crystal, symmetry, system, theory, outward relaxation of surface Y atoms relative to the slab center [Å]
hcp Y, P63/mmc, "(10-10) surface, ending in Y over Y", r²SCAN, -0.09